Computed values

Compound, Space group, Functional, Result
Li3 O4 V1, "Pmn21, #31", r²SCAN, cell volume V 167.5 Å³; number of formula units Z 2
Mo3Zn3N, Fd-3m, r²SCANh, conventional cell volume (Z = 16) 1417 Å³
Ba1 Si2 Zn2, "I4/mmm, #139", r²SCAN, conventional cell volume 204.2 Å³; number of formula units Z 2
C1 Ho2 N2 O2, "P-3m1, #164", GGA-PBEsol, volume of the conventional unit cell 94.81 Å³; number of atoms in the cell 7
C3 Cr1 Hf1 Ta2, "R3m, #160", r²SCAN, unit cell volume (hexagonal axes) 252.2 Å³; number of formula units Z 3; volume per atom 12.01 Å³
ZnCdGaIn3O8, R3m, r²SCAN, "cell volume V (hexagonal axes, 42 atoms) 533.4 Å³"
As2 Lu1 Ni4, "P42/mnm, #136", r²SCAN, unit cell volume 189.4 Å³; number of atoms in the cell 14
zinc blende Si0.5Ge0.5, -, GFN1-xTB (tight binding), volume of the conventional unit cell (8 atoms) 185.2 Å³; volume per atom 23.15 Å³
Cu1 F2 K1, "I41/amd, #141", r²SCAN, unit-cell volume (Z = 4) 260.8 Å³
Hg2 Se1 Te1, "P3m1, #156", Stillinger-Weber (force field), unit cell volume 123.4 Å³; number of formula units Z 1
Ga1 Yb1, "Pm-3m, #221", PET-OMat-S (machine-learned potential), volume of the conventional unit cell 43.73 Å³; number of atoms in the cell 2
Bi1 Mn2 O6, "P-31m, #162", r²SCAN+U, unit cell volume (Z = 2) 200.3 Å³
Ga1 Si1 Ti6, "Pm-3, #200", PET-OMat-S (machine-learned potential), unit cell volume (8 atoms) 127.5 Å³
O6 Si2 Ti1, "C2, #5", r²SCAN, unit cell volume (18 atoms) 256.7 Å³; volume per atom 14.26 Å³
TiCo2Ga, I4/mmm, MACE-MPA-0 (machine-learned potential), unit cell volume 98.72 Å³; number of atoms in the cell 8
Cu1 Mg3 S4, "P-6m2, #187", GGA-PBEsol, unit cell volume (Z = 1) 159.2 Å³